Calculated properties

1. In$_{0.4375}$Ga$_{0.5625}$As$_{0.625}$P$_{0.375}$/AlGaAs (93.75% Al) heterostructure, coherently strained to (001)-oriented In$_{0.375}$Al$_{0.625}$As: HSE06+SOC band offset CBM(second layer) − CBM(first layer) 0.408 eV, band offset VBM(first layer) − VBM(second layer) 0.287 eV, calculated energy gap of the first layer 1.03 eV, calculated energy gap of the second layer 1.73 eV
2. InAs0.3125P0.6875/InP on InP(110): HSE06+SOC band offset CBM(second layer) − CBM(first layer) 0.109 eV, band offset VBM(first layer) − VBM(second layer) 0.232 eV, calculated energy gap of the first layer 1.043 eV, calculated energy gap of the second layer 1.384 eV
3. ZnCdS (62.5% Zn)/ZnCdSe (62.5% Zn) heterostructure, coherently strained to (110)-oriented Zn$_{0.875}$Mg$_{0.125}$Se: HSE06+SOC band offset CBM(second layer) − CBM(first layer) 0.0210 eV, band offset VBM(first layer) − VBM(second layer) -0.684 eV, calculated energy gap of the first layer 2.49 eV, calculated energy gap of the second layer 1.83 eV
4. zinc selenide/magnesium selenide heterostructure, coherently strained to (001)-oriented Zn$_{0.7}$Cd$_{0.3}$Se: HSE06+SOC band offset CBM(second layer) − CBM(first layer) 0.466 eV, band offset VBM(first layer) − VBM(second layer) 0.927 eV, calculated energy gap of the first layer 2.15 eV, calculated energy gap of the second layer 3.54 eV
5. Ge/Hg0.4375Zn0.4375Cd0.125S on Ge(110): HSE06+SOC (remark: this method failed a lab check: barrier for electrons) band offset CBM(second layer) − CBM(first layer) -0.512 eV
6. barium titanate/calcium stannate heterostructure, coherently strained to (001)-oriented CaSnO$_{3}$: a dielectric-dependent hybrid+SOC (remark: this method failed a lab check: barrier for electrons) band offset CBM(second layer) − CBM(first layer) 0.712 eV
7. BaZr$_{0.75}$Hf$_{0.25}$O$_{3}$/Ba$_{0.5}$Sr$_{0.5}$HfO$_{3}$ heterostructure, coherently strained to (001)-oriented BaZr$_{0.75}$Hf$_{0.25}$O$_{3}$: a dielectric-dependent hybrid+SOC (remark: this method failed a lab check: barrier for electrons) band offset CBM(second layer) − CBM(first layer) 0.563 eV
8. KTa$_{0.5}$Nb$_{0.5}$O$_{3}$/La$_{0.5}$Bi$_{0.5}$GaO$_{3}$ heterostructure, coherently strained to (001)-oriented La$_{0.5}$Bi$_{0.5}$GaO$_{3}$: a dielectric-dependent hybrid+SOC (remark: this method failed a lab check: barrier for electrons) band offset CBM(second layer) − CBM(first layer) 1.458 eV
9. Sr$_{0.5}$Pb$_{0.5}$TiO$_{3}$/sodium tantalate heterostructure, coherently strained to (001)-oriented KTaO$_{3}$: a dielectric-dependent hybrid+SOC (remark: this method failed a lab check: barrier for electrons) band offset CBM(second layer) − CBM(first layer) 0.371 eV
10. indium arsenide/In$_{0.75}$Al$_{0.25}$As$_{0.5625}$Sb$_{0.4375}$ heterostructure, coherently strained to (001)-oriented GaSb: HSE06+SOC band offset CBM(second layer) − CBM(first layer) 0.524 eV, band offset VBM(first layer) − VBM(second layer) -0.257 eV, calculated energy gap of the first layer 0.263 eV, calculated energy gap of the second layer 0.530 eV
11. zinc telluride/cadmium selenide heterostructure, coherently strained to (001)-oriented GaSb: HSE06+SOC band offset CBM(second layer) − CBM(first layer) -1.35 eV, band offset VBM(first layer) − VBM(second layer) 0.777 eV, calculated energy gap of the first layer 1.96 eV, calculated energy gap of the second layer 1.39 eV; vs lab value: the interface of ZnTe with CdSe: conduction band offset 1.35 eV (ZnTe's edge is the higher, film), valence band offset 0.7 eV (ZnTe's edge is the higher, derived from conduction offset and gaps)